DFT results

Q: What does HSE06 give for TaTi4Nb4 (Fmm2)?
A: The unit cell volume (Z = 4) is 631.4 Å³.

Task: estimate the r²SCAN result for CsAgSe (#129).
Answer: unit cell volume 185.4 Å³ and number of atoms in the cell 6

Task: estimate the PBE+D4 result for In2SeS (#187).
Answer: cell volume 222.6 Å³ and number of formula units Z 2

Task: estimate the MEAM (force field) result for CoNi5 (P-62m).
Answer: unit cell volume 65.91 Å³, number of atoms in the cell 6 and volume per atom 10.99 Å³